{"formula": "trigonal germanium disulphide", "sg": "P-3c1, No. 165", "xc": "vdW-DF-cx", "unit cell volume (Z = 26) [Å³]": 1611, "volume per atom [Å³]": 20.65}
{"formula": "monoclinic At4Pa", "sg": "C2/m, No. 12", "xc": "r2SCAN+rVV10", "unit cell volume [Å³]": 945.8, "number of atoms in the cell": 20}